DFT results

NaLi2Ac3Sb3H3 (space group R3) | DFT-HSE06 (remark: doubtful: it includes the strain energy of another functional's geometry) | alloy formation enthalpy from the P3m1 parent compounds LiAcSbH and NaAcSbH 2.334 meV per atom